Calculated properties

La$_4$S$_2$TeSeH$_4$ [C2/m, monoclinic]; optPBE-vdW; unit cell volume (Z = 2): 479.4 Å³; volume per atom: 19.98 Å³
RuMnLiO$_4$ [Imma, orthorhombic]; r2SCAN+U; unit cell volume (28 atoms): 298.5 Å³
MnKRb$_4$S$_4$ [C2/c, monoclinic]; DFT-PBE; unit cell volume (Z = 4): 1420 Å³
V$_2$Nb$_3$Ge [Cmmm, orthorhombic]; hybrid DFT (HSE06); unit cell volume: 188.8 Å³; number of formula units Z: 2
ZnY$_2$BaO$_5$ [Pnma, orthorhombic]; r2SCAN+D4; unit cell volume (Z = 4): 494.3 Å³
V$_4$Ba$_2$Te$_3$O$_{18}$ [C2/c, monoclinic]; DFT-PBEsol; unit cell volume (108 atoms): 1612 Å³
Ga$_2$YLaSi$_2$ [P-3m1, trigonal]; DFT-PBEsol; unit cell volume: 122.6 Å³; number of formula units Z: 1; volume per atom: 20.43 Å³
Pt$_2$HfSr [P4/mmm, tetragonal]; DFT (r2SCAN); unit cell volume: 85.72 Å³; number of formula units Z: 1
Cu$_3$Pt$_2$Co$_3$ [P-4m2, tetragonal]; DFT-PBEsol; unit cell volume (Z = 1): 96.47 Å³; volume per atom: 12.06 Å³
CdNiTe2 [R-3m]; DFT-PBEsol; unit cell volume (hexagonal axes): 267.0 Å³; number of atoms in the cell: 12
Hf15IO32 [P1]; DFT (r2SCAN); unit cell volume: 1122 Å³; number of atoms in the cell: 96
Ag2BiSbTe4 [P2/m]; r2SCAN+rVV10; unit cell volume: 227.7 Å³; number of formula units Z: 1; volume per atom: 28.46 Å³
CoAg$_3$Cl$_8$ [R-3, rhombohedral]; r2SCAN+U; unit cell volume (hexagonal axes): 912.2 Å³; number of atoms in the cell: 36; volume per atom: 25.34 Å³
SnO$_2$ [P6$_2$22, hexagonal]; DFT-PBE; unit cell volume: 209.0 Å³; number of formula units Z: 3
Sn$_3$AuSb [P2$_1$/c, monoclinic]; DFT-PBEsol; unit cell volume: 533.7 Å³; number of formula units Z: 4
AuRhHf$_2$ [P4/mmm, tetragonal]; PET-OMAD-S (machine-learned potential) (remark: doubtful: it relaxed to a cell whose proportions differ from the given one's by over 8%); unit cell volume (4 atoms): 71.04 Å³
CdCu$_2$GeTe$_2$Se$_2$ [Fmm2, orthorhombic]; r2SCAN+rVV10; unit cell volume (32 atoms): 813.8 Å³
VHfO$_4$ [P2$_1$2$_1$2, orthorhombic]; PET-OMat-S (machine-learned potential); unit cell volume (Z = 2): 136.2 Å³; volume per atom: 11.35 Å³
GaInPAs [P3m1, trigonal]; WC; unit cell volume: 96.68 Å³; number of formula units Z: 1; volume per atom: 24.17 Å³
PtLi$_2$H$_6$ [Fm-3m, cubic]; OFR2; unit cell volume: 288.9 Å³; number of atoms in the cell: 36; volume per atom: 8.026 Å³
ZrS$_2$ [P-3m1, trigonal]; vdW-DF-C09; unit cell volume: 65.22 Å³; number of formula units Z: 1
LuK$_3$P$_2$ [Ibam, orthorhombic]; r2SCAN+rVV10; unit cell volume: 784.3 Å³; number of atoms in the cell: 24
Ta$_2$O$_5$ [I4/mmm, tetragonal]; PET-OMAD-S+D3(BJ) (machine-learned potential); unit cell volume (14 atoms): 261.5 Å³
wurtzite MgO [P6$_3$mc, hexagonal]; DFT-PBE; unit cell volume: 49.40 Å³; number of formula units Z: 2